Computed values

## Y3Co2Ge3 [Cmcm]
r2SCAN results
Y rms displacement from equilibrium along a, ⟨u_a²⟩^(1/2), at 298 K: 0.081 angstrom
r.m.s. amplitude of vibration of yttrium parallel to the b axis at 298 K: 0.076 angstrom
rms displacement of Y along c at 298 K: 0.071 angstrom
Co rms displacement from equilibrium along a, ⟨u_a²⟩^(1/2), at 298 K: 0.074 angstrom
r.m.s. amplitude of vibration of cobalt parallel to the b axis at 298 K: 0.085 angstrom
rms displacement of Co along c at 298 K: 0.086 angstrom

## anatase hafnium(IV) oxide
r2SCAN results
rms displacement of Hf along c at 298 K: 0.059 angstrom
u_rms of Hf perpendicular to c at 298 K: 0.059 angstrom
rms displacement of O along c at 298 K: 0.071 angstrom
u_rms of O perpendicular to c at 298 K: 0.091 angstrom